DFT results

1. hexagonal BaPd6In4 (P-6m2): r2SCAN interband contribution to ε_2 at 0.5 eV 82, interband contribution to ε_2 at 0.75 eV 54, interband contribution to ε_2 at 1 eV 45, interband contribution to ε_2 at 1.25 eV 31, interband contribution to ε_2 at 1.5 eV 20, interband contribution to ε_2 at 2 eV 15
2. Pd2Au8In (C2/m): r2SCAN interband contribution to ε_2 at 3 eV 8.3, interband contribution to ε_2 at 5 eV 5.3
3. MgRh2Ga (P4/mmm): r2SCAN interband contribution to ε_2 at 0.5 eV 16, interband contribution to ε_2 at 0.75 eV 19, interband contribution to ε_2 at 1 eV 19, interband contribution to ε_2 at 1.25 eV 16, interband contribution to ε_2 at 1.5 eV 17, interband contribution to ε_2 at 2 eV 16
4. orthorhombic La2CoRu2 (Immm): r2SCAN interband contribution to ε_2 at 3 eV 21, interband contribution to ε_2 at 5 eV 7.5
5. tetragonal MgCu4Al3 (P4/mmm): r2SCAN interband contribution to ε_2 at 3 eV 13, interband contribution to ε_2 at 5 eV 5.3
6. orthorhombic Th2Al2C3 (Pnnm): r2SCAN interband contribution to ε_2 at 3 eV 16, interband contribution to ε_2 at 5 eV 9.0
7. orthorhombic Nb12GaSn3 (Pmmm): r2SCAN interband contribution to ε_2 at 0.5 eV 90, interband contribution to ε_2 at 0.75 eV 55, interband contribution to ε_2 at 1 eV 32, interband contribution to ε_2 at 1.25 eV 36, interband contribution to ε_2 at 1.5 eV 33, interband contribution to ε_2 at 2 eV 26